Calculated properties

Compound  Symmetry  Theory  Result
TiMnBa2O6  R3m, no. 160  r2SCAN meta-GGA  magnetic moment 0.00 μB per atom
NiCaC2  P4_1, no. 76  DFT (PBE)  formation enthalpy -0.18 eV per atom